r2SCAN+rVV10 predicts that SrBiO2I in Cmcm has a total spin moment of 0.00 μB/formula unit.
r2SCAN meta-GGA gives RaCeN2 in R-3m a total spin moment of 0.00 μB per formula unit.
r2SCAN meta-GGA predicts that Si2BON3 in P6_1 has a net magnetic moment of 0.00 μB/formula unit.
r2SCAN meta-GGA predicts that ZnIr16Si15 in Cm has a total spin moment of 0.00 μB/formula unit.
DFT (PBE) gives PbGaCo4Mn2 in R-3m (remark: another spin order may be lower) a net magnetic moment of 9.18 μB per formula unit.
r2SCAN+U predicts that ReNiBiO6 in Pna2_1 has a total magnetic moment of 0.00 μB per formula unit.
r2SCANh predicts that CuBi2KS4 in Cmc2_1 has a magnetic moment of 0.00 μB/formula unit.
DFT (PBE) gives Au2EuNa in Cmcm a magnetic moment per formula unit of 7.09 μB.
r2SCAN+U predicts that MoNa2SiF6 in Fm-3m has a net moment of 0.00 μB/formula unit.
r2SCAN meta-GGA gives Sn4LiCs3 in P2_1 a magnetic moment of 0.00 μB/formula unit.
r2SCAN+rVV10 predicts that RbTiO10N3 in P2_1/c has a total spin moment of 0.00 μB/formula unit.
HSE06 hybrid DFT gives Y2SiO4Se in Pbcm a M_tot of 0.00 μB per formula unit.
r2SCAN+U gives CeCr(AsO4)2 in P-3 a total magnetic moment of 4.00 μB/formula unit.
MS1 predicts that LiNdSe2 in R-3m (remark: other calculations of this phase find no net moment) has a magnetic moment per formula unit of 3.0 μB.
r2SCAN meta-GGA predicts that Y2Si3 in Imm2 has a total magnetic moment per formula unit of 0.00 μB.
r2SCAN meta-GGA gives Ga2Ir4NiFe in P4/mmm a magnetic moment of 6.45 μB/formula unit.
r2SCAN meta-GGA gives TaOs3O8 in Immm a M_tot of 0.00 μB per formula unit.
r2SCAN meta-GGA predicts that Ni3Co5 in Cmmm has a total magnetic moment per formula unit of 11.16 μB.
r2SCAN meta-GGA predicts that La2C3N6 in C2/m has a magnetic moment of 0.00 μB/formula unit.
DFT (PBEsol) gives IrCo3Pt in R3m (remark: another spin order may be lower) a magnetic moment of 5.57 μB per formula unit.
r2SCAN+rVV10 predicts that Au2CoTe5 in P2_1/m has a net moment of 0.00 μB/formula unit.
r2SCAN meta-GGA gives InV2O4 in I4_1/amd a magnetic moment of 0.00 μB per formula unit.
DFT (PBEsol) gives Co2Fe4Ti7 in C2/m (remark: another spin order may be lower) a M_tot of 3.35 μB per formula unit.
HSE06 hybrid DFT gives Y3AgCuAuTe6 in Cm a magnetic moment of 0.00 μB per formula unit.